Computed values

- ottemannite Sn2S3, calculated at 600 K: r²SCAN+rVV10 frequency below which heat is carried (50%) 48 cm-1, frequency below which heat is carried (90%) 124 cm-1
- MnP4 (space group Cc), at 300 K: r2SCAN meta-GGA frequency below which heat is carried (50%) 122 cm-1, frequency below which heat is carried (90%) 229 cm-1
- MgGaAlTe4 (space group I-4), at 300 K: r²SCAN+rVV10 frequency below which heat is carried (50%) 32 cm-1, frequency below which heat is carried (90%) 75 cm-1
- mullite-type Al5O6(BO3), calculated at 300 K: r2SCAN meta-GGA frequency below which heat is carried (50%) 88 cm-1, frequency below which heat is carried (90%) 273 cm-1
- double perovskite Ca2LuNbO6, calculated at 600 K: r2SCAN meta-GGA frequency below which heat is carried (50%) 60 cm-1, frequency below which heat is carried (90%) 258 cm-1
- PdAu2F8 (space group P2_1/c), calculated at 600 K: r2SCAN meta-GGA frequency below which heat is carried (50%) 34 cm-1, frequency below which heat is carried (90%) 110 cm-1
- melilite-type Ho2Be2SiO7, calculated at 300 K: r2SCAN meta-GGA frequency below which heat is carried (50%) 54 cm-1, frequency below which heat is carried (90%) 183 cm-1
- Sc2Te3 (space group C2/m), calculated at 600 K: r²SCAN+rVV10 frequency below which heat is carried (50%) 38 cm-1, frequency below which heat is carried (90%) 102 cm-1
- Ti5Si4 (space group P41212), at 300 K: r2SCAN meta-GGA frequency below which heat is carried (50%) 90 cm-1, frequency below which heat is carried (90%) 153 cm-1
- Sr2GeO4 (space group Pna2_1), calculated at 300 K: r2SCAN meta-GGA frequency below which heat is carried (50%) 43 cm-1, frequency below which heat is carried (90%) 115 cm-1
- NiFeS4 (space group P2_1/c), calculated at 600 K: r2SCAN meta-GGA frequency below which heat is carried (50%) 112 cm-1, frequency below which heat is carried (90%) 257 cm-1
- LaGaOS2 (space group Pbcm), at 600 K: r2SCAN meta-GGA frequency below which heat is carried (50%) 56 cm-1, frequency below which heat is carried (90%) 379 cm-1
- CrNb2O6 (space group C2/c), calculated at 300 K: r²SCAN+U frequency below which heat is carried (50%) 65 cm-1, frequency below which heat is carried (90%) 226 cm-1
- Ag2CdO4 (space group I4_1/amd), calculated at 300 K: r2SCAN meta-GGA frequency below which heat is carried (50%) 80 cm-1, frequency below which heat is carried (90%) 205 cm-1
- MgB2O4 (space group Pbcn), calculated at 600 K: r2SCAN meta-GGA frequency below which heat is carried (50%) 303 cm-1, frequency below which heat is carried (90%) 924 cm-1
- Cs6K3AlSb4 (space group P6_3/mmc), calculated at 300 K: r²SCAN+rVV10 frequency below which heat is carried (50%) 23 cm-1, frequency below which heat is carried (90%) 62 cm-1
- Na2WTe4O12 (space group C2/c), calculated at 300 K: r2SCAN meta-GGA frequency below which heat is carried (50%) 37 cm-1, frequency below which heat is carried (90%) 267 cm-1
- K2SrP2O6 (space group C2/m), at 300 K: r2SCAN meta-GGA frequency below which heat is carried (90%) 523 cm-1
- MgSnTeO6 (space group P-31c), at 600 K: r2SCAN meta-GGA frequency below which heat is carried (50%) 91 cm-1, frequency below which heat is carried (90%) 211 cm-1
- TlCoF3 (space group Pm-3m), at 300 K: r²SCAN+U frequency below which heat is carried (50%) 114 cm-1, frequency below which heat is carried (90%) 280 cm-1
- MnAl2Te4 (space group I-42m), at 600 K: r²SCAN+rVV10 frequency below which heat is carried (50%) 37 cm-1, frequency below which heat is carried (90%) 80 cm-1
- Li2CdSiO4 (space group Pnma), calculated at 300 K: r2SCAN meta-GGA frequency below which heat is carried (50%) 51 cm-1, frequency below which heat is carried (90%) 170 cm-1
- Ir3Ge7 (space group Im-3m), calculated at 600 K: r2SCAN meta-GGA frequency below which heat is carried (50%) 54 cm-1, frequency below which heat is carried (90%) 120 cm-1
- Ag2Zn2TeO6 (space group C2/m), calculated at 300 K: r2SCAN meta-GGA frequency below which heat is carried (50%) 39 cm-1, frequency below which heat is carried (90%) 158 cm-1
- Tb(SeO3)Cl (space group Pnma), calculated at 300 K: r2SCAN meta-GGA frequency below which heat is carried (50%) 44 cm-1, frequency below which heat is carried (90%) 148 cm-1
- Cu3MnSe2S2 (space group C2), calculated at 300 K: r2SCAN meta-GGA frequency below which heat is carried (50%) 36 cm-1, frequency below which heat is carried (90%) 72 cm-1
- ordered Hf0.5Zr0.5O2 (space group P2_1), calculated at 600 K: r2SCAN meta-GGA frequency below which heat is carried (50%) 73 cm-1, frequency below which heat is carried (90%) 359 cm-1
- La(CN2)F (space group P2_1/m), calculated at 600 K: r2SCAN meta-GGA frequency below which heat is carried (50%) 55 cm-1, frequency below which heat is carried (90%) 210 cm-1
- Ag2WS4 (space group P-42m), calculated at 300 K: r²SCAN+rVV10 frequency below which heat is carried (50%) 27 cm-1, frequency below which heat is carried (90%) 85 cm-1
- BaPbGeO4 (space group P2_12_12_1), calculated at 600 K: r2SCAN meta-GGA frequency below which heat is carried (50%) 27 cm-1, frequency below which heat is carried (90%) 137 cm-1
- ordered Cd0.5Zn0.5S (space group Pmc2_1), calculated at 300 K: r2SCAN meta-GGA frequency below which heat is carried (50%) 39 cm-1, frequency below which heat is carried (90%) 84 cm-1
- ZnGa2S4 (space group P-42m), calculated at 600 K: r2SCAN meta-GGA frequency below which heat is carried (50%) 55 cm-1, frequency below which heat is carried (90%) 108 cm-1